Calculated properties

Task: estimate the r²SCAN+rVV10 result for the W3MoCr2 (110) surface in P4/mmm (4.3-Å-thick slab).
Answer: electronic density of states near the Fermi level (within about 0.2 eV) 1.149 states/eV per atom

Q: What does r2SCAN meta-GGA give for MnPd5Ag2 in I4/mmm?
A: The absorptive part ε2 of the interband dielectric function averaged from 800 to 2500 nm is 33.

Task: estimate the HSE06 hybrid DFT result for Ge3Si2C in I-4m2 (remark: doubtful: it includes the strain energy of another functional's geometry).
Answer: formation enthalpy 0.41 eV atom⁻¹

Q: What does r2SCAN meta-GGA give for Mg2Rh4Zn2B in I4/mmm?
A: The magnitude of e²qQ/h at the B site is 1.70 MHz and the highest ν_NQR(B) is 0.849 MHz.

Task: estimate the r2SCAN meta-GGA result for PtCrRhO6 in P-31c.
Answer: single-crystal elastic constant C11 379 GPa, single-crystal elastic constant C12 198 GPa, single-crystal elastic constant C13 192 GPa, single-crystal elastic constant C33 273 GPa, single-crystal elastic constant C44 160 GPa and single-crystal elastic constant C15 -17.5 GPa

Q: What does r2SCAN meta-GGA give for ErMo2Al4 in I4/mmm?
A: The number of electrons in occupied 5d states per Er atom is 2.3, the normalized first moment of the occupied Er 5d projected density of states about EF is -2.53 eV, the number of electrons in occupied 4d states per Mo atom is 5.4, the normalized first moment of the occupied Mo 4d projected density of states about EF is -2.25 eV, the number of electrons in occupied 3p states per Al atom is 2.2 and the normalized first moment of the occupied Al 3p projected density of states about EF is -3.25 eV.

Task: estimate the r²SCAN+U result for AgCoCrF6 in P-31c.
Answer: K/G 3.26, longitudinal speed of sound 4.26 km s⁻¹, shear wave velocity 1.99 km s⁻¹, average speed of sound 2.24 km s⁻¹, Debye temperature (ΘD) 278 K and minimum lattice thermal conductivity κ_min 0.80 W m⁻¹ K⁻¹

Task: estimate the r2SCAN meta-GGA result for Y6Pd5Sn in Cmmm.
Answer: mean atomic volume 22.3 Å³ per atom

Task: estimate the SevenNet-l3i5 (machine-learned potential) result for Co5Sb4 in I4/m.
Answer: modulus of rigidity (Hill average) 26.34 GPa, VRH-averaged elastic modulus E 71.81 GPa, stiffness matrix element C11 112.0 GPa, stiffness matrix element C12 77.30 GPa, stiffness matrix element C13 76.24 GPa and stiffness matrix element C33 104.5 GPa

Q: What does r2SCAN meta-GGA give for CaTi4O9 in P4/n (at 600 K)?
A: The median mean free path of heat-carrying phonons is 8.4 nm, the κ-weighted median phonon speed is 2.8 km s⁻¹ and the thermal-conductivity-weighted median phonon lifetime is 2.7 ps.

Task: estimate the SevenNet-0 (machine-learned potential) result for Ba2HfOS3 in Immm (remark: without LO-TO splitting).
Answer: top zone-centre optical mode 310 cm^-1

Task: estimate the r2SCAN meta-GGA result for Ca2Zn15Al2 in R-3m.
Answer: optical dielectric constant (real part, 633 nm) -7.4 and optical dielectric constant (imaginary part, 633 nm) 42

Task: estimate the r²SCAN+rVV10 result for BaTiTe3 in P63/mmc.
Answer: ħω_p (intraband, unscreened) 2.00 eV, smallest eigenvalue of the unscreened plasma frequency tensor 1.62 eV, lowest volume plasmon energy Ep 14.12 eV, αs (opaque sample) 64 %, daylight transmission at 10 nm thickness 48 % and width of the photon-energy range with hyperbolic dispersion 0.00 eV

Task: estimate the DFT (PBEsol) result for distrontium silicate in I4/mmm.
Answer: mean atomic volume 11.9 Å³ per atom

Task: estimate the r2SCAN meta-GGA result for CsLi2(SH)3 in P21/m.
Answer: single-crystal elastic constant C44 7.9 GPa, single-crystal elastic constant C55 7.9 GPa, single-crystal elastic constant C66 7.2 GPa, single-crystal elastic constant C15 1.4 GPa, single-crystal elastic constant C25 2.5 GPa and single-crystal elastic constant C35 1.3 GPa

Q: What does r²SCAN+U+rVV10 give for PbVBr4 in C2/m?
A: The E_above_hull is 52 meV per atom, the calculated density is 5.32 g cm⁻³ and the formation energy with SOC is -1.032 eV atom⁻¹.